Simulation summary

When orthorhombic Y3Au4Si4 (Immm) is calculated with r²SCAN, the interband ε2 (0.5 eV) is 42, the interband ε2 (0.75 eV) is 17, the interband ε2 (1 eV) is 21, the interband ε2 (1.25 eV) is 21, the interband ε2 (1.5 eV) is 24 and the interband ε2 (2 eV) is 20.
We ran r²SCAN on triclinic PdAuAl (P-1) and found that its states at the Fermi level is 0.27 per eV per atom.
When monoclinic MgHg2Te3 (Cc) is calculated with r2SCAN+rVV10, the energy of formation is -0.4 eV/atom.
When orthorhombic oxygen (O) (Cmcm) is calculated with DSH, the computed band gap is 3.0 eV.
We ran r²SCAN on monoclinic LiCa2ReN4 (P2_1/m) and found that its hole mass (along b) is 0.72 m_e, its hole mass (at 5° from the normal to the ab plane) is 3.2 m_e and its hole mass (at 5° from a) is 4.0 m_e.
We ran r2SCAN+rVV10 on orthorhombic RhC2O5 (Pca2_1) and found that its energy of formation is -1.2 eV/atom.
We ran r²SCAN on rhombohedral ScPd3Au3 (R-3) and found that its colour CIELAB (L*) is 79, its colour CIELAB (a*) is 1, its colour CIELAB (b*) is 1 and its colour CIELAB (C*) is 1.
When tetragonal Zr2TiRu5B2 (P4/mbm) is calculated with r²SCAN, the absorption of a small sphere in water (400 to 700 nm) is 7.1 μm²/μm³ and the absorption of a small sphere in water (700 to 1350 nm) is 4.2 μm²/μm³.
When As2Te3 (001) (C2/m) grown on MgSe (100) (Fm-3m) is calculated with r2SCAN+rVV10 with HSE06 band edges, the valence offset (film less substrate) is 0.58 eV and the conduction offset (film less substrate) is -1.29 eV.
When Sn(BF4)F (Cc) is calculated with r2SCAN+rVV10 and r2SCAN, the electron Frohlich coupling is 9.40, the hole Frohlich coupling is 8.90 and the mean longitudinal polar phonon is 36 meV.
When CaNi2B2 (C2/c) is calculated with r²SCAN, the colour CIELAB (L*) is 76, the colour CIELAB (a*) is 0.00, the colour CIELAB (b*) is 0.00 and the colour CIELAB (C*) is 0.00.
We ran r²SCAN on rhombohedral tricalcium tungstate (Ca3WO6) (R-3) and found that its elastic constant (C15) is 8.8 GPa.
When tetragonal Y5CuZn4 (P4/mmm) is calculated with r²SCAN, the resistivity times mean free path along worst axis is 16.7 ×10⁻¹⁶ Ω m².
When Zn2PuBr8 (C2/m) is calculated with HSE, the computed least direct gap is 1.08 eV.
We ran r2SCAN + SOC on monoclinic Ba3Ta2S8 (P2/m) (remark: The undoped crystal's own electrons and holes change the coefficient by 10 μV/K or more up to 10¹⁸ per cm³ at 900 K, and the second set's often at heavier doping and lower temperature too. Those values hang on the gap, and on giving electrons and holes the same relaxation time. r2SCAN usually makes a gap too narrow. HSE06 gives these bands a gap of 1.36 eV) and found that its undoped Seebeck coefficient (600 K) is -307 μV/K and its undoped Seebeck coefficient (900 K) is -254 μV/K.
We ran HSE on rhombohedral Mg2ScCr3S8 (R-3m) and found that its computed least direct gap is 2.89 eV.
When orthorhombic La2FePdSi4 (Amm2) is calculated with r²SCAN, the nearest neighbours (Fe–Si) is 2.40 Å, the nearest neighbours (Pd–Si) is 2.41 Å, the nearest neighbours (Si–Si) is 2.42 Å and the nearest neighbours (La–Si) is 3.19 Å.
We ran r2SCAN+U on rhombohedral Ba3Co2O8 (R-3m) and found that its electron mass (in the ab plane) is 2.2 m_e and its electron mass (along c) is 5.4 m_e.
We ran PET-OMat-S (machine-learned potential) on Al2TeSe2 (P1) and found that its shear modulus (Hill average) is 17.38 GPa, its Young's modulus (Hill average) is 41.89 GPa, its Poisson's ratio (Hill average) is 0.205, its longitudinal speed of sound in a polycrystal is 3.445 km/s, its transverse speed of sound in a polycrystal is 2.098 km/s and its elastic Debye temperature is 225.7 K.
We ran r2SCAN+U shifted to the HSE06 gap on tetragonal NiTiMoO6 (P4_2nm) and found that its refractive index at 589 nm (across c) is 2.84 and its refractive index at 589 nm (along c) is 2.86.
We ran Eliashberg theory (on r2SCAN's linear response, with PBEsol's spin-orbit correction) on orthorhombic ScZr2Sb (Cmcm) and found that its Sommerfeld coefficient γ in r2SCAN, with any correction for spin-orbit coupling is 11.86 mJ/(mol K²), its superconducting temperature by anisotropic Eliashberg theory in r2SCAN, with any correction for spin-orbit coupling is 0.5 K, its electron-phonon coupling λ is 0.42, its superconducting temperature by isotropic Eliashberg theory in r2SCAN, with any correction for spin-orbit coupling is 0.4 K, its London penetration depth without defects in r2SCAN, with any correction for spin-orbit coupling is 90 nm and its coherence length without defects in r2SCAN, with any correction for spin-orbit coupling is 624 nm.
We ran r²SCAN on monoclinic Pt4CuSn (C2/m) and found that its elastic constant (C11) is 289 GPa, its elastic constant (C12) is 191 GPa, its elastic constant (C13) is 159 GPa, its elastic constant (C22) is 230 GPa, its elastic constant (C23) is 187 GPa and its elastic constant (C33) is 321 GPa.
We ran GGA-PBEsol on Bi substituting for Sn (site 1 of 2) in Au4Hf2ZrSn4 (Fmm2) (1 in 12) and found that its substitution energy is 1.0 eV.
When the (001) surface of LiMgGa (Pnma) is calculated with r²SCAN, the work function is 2.7 eV.